Computed values

| compound | space group | case | measured | method | calculated largest eigenvalue gap in the neighborhood of the Fermi level [eV] | calculated energy gap between occupied and unoccupied states [eV] |
|---|---|---|---|---|---|---|
| GaAl3P2As2 | #156 | - | - | r2SCAN | 1.748 | 1.748 |
| beta-V2O5 | - | Br_O (site 5 of 5), 1 in every 20 substituted | undoped V2O5 (Pmmn): band gap = 2.24 eV (single crystal) | LDA | 0.944 | 0.000 |